1. palladium(II) sulfite (PdSO$_3$) (space group P2$_1$/m, no. 11): r²SCAN with spin–orbit coupling (remark: The undoped crystal's own electrons and holes change the coefficient by 10 μV/K or more up to 10¹⁹ per cm³ at 900 K, and the second set's often at heavier doping and lower temperature too. Those values hang on the gap, and on giving electrons and holes the same relaxation time. r2SCAN usually makes a gap too narrow. HSE06 gives these bands a gap of 2.38 eV) intrinsic Seebeck coefficient along the direction of highest electrical conductivity at 600 K -630 μV/K, intrinsic Seebeck coefficient along the direction of highest electrical conductivity at 900 K -494 μV/K, thermopower S at 600 K (undoped, direction of second-highest electrical conductivity) -698 μV/K, thermopower S at 900 K (undoped, direction of second-highest electrical conductivity) -510 μV/K, Seebeck coefficient α without doping (third most conductive axis, T = 600 K) 948 μV/K, Seebeck coefficient α without doping (third most conductive axis, T = 900 K) 683 μV/K
2. tungsten(IV) telluride (WTe$_2$) (space group P$\bar{6}$m2, no. 187): HSE06 with spin–orbit coupling S$_a$ (undoped, 600 K) -21 μV/K, S$_a$ (undoped, 900 K) -48 μV/K
3. LaTe2 (space group Pma2): r²SCAN with spin–orbit coupling (remark: The undoped crystal's own electrons and holes change the coefficient by 10 μV/K or more up to 10²⁰ per cm³ at 300 K, up to 10²⁰ at 600 K and up to 10²⁰ at 900 K, and the second set's often at heavier doping and lower temperature too. Those values hang on the overlap, and on giving electrons and holes the same relaxation time. r2SCAN can close a real gap. HSE06 gives these bands no gap) intrinsic Seebeck coefficient at room temperature 76 μV/K, intrinsic Seebeck coefficient at 600 K 75 μV/K, intrinsic Seebeck coefficient at 900 K 72 μV/K
4. tantalum(IV) chloride (TaCl$_4$) (space group C2/m, no. 12): r²SCAN with spin–orbit coupling (remark: The undoped crystal's own electrons and holes change the coefficient by 10 μV/K or more up to 10¹⁹ per cm³ at 900 K, and the second set's often at heavier doping and lower temperature too. Those values, of which some even have their sign reversed, hang on the gap, and on giving electrons and holes the same relaxation time. r2SCAN usually makes a gap too narrow. HSE06 gives these bands a gap of 2.09 eV; The holes are so heavy that they may hop rather than move in bands, which the calculation assumes) intrinsic Seebeck coefficient at 900 K -804 μV/K